r2SCAN with spin–orbit coupling predicts that orthorhombic ZnCa$_{2}$Sb$_{2}$ in Cmc2$_{1}$ (remark: The undoped crystal's own electrons and holes change the coefficient by 10 μV/K or more up to 10¹⁸ per cm³ at 600 K and up to 10¹⁹ at 900 K, and the second set's often at heavier doping and lower temperature too. Those values, of which some even have their sign reversed, hang on the gap, and on giving electrons and holes the same relaxation time. r2SCAN usually makes a gap too narrow. HSE06 gives these bands a gap of 0.49 eV) has an intrinsic charge-carrier density (n$_{i}$, 300 K) of 1.2e+16 per cm³, an intrinsic charge-carrier density (n$_{i}$, 600 K) of 8.4e+17 per cm³ and an intrinsic charge-carrier density (n$_{i}$, 900 K) of 4.8e+18 per cm³.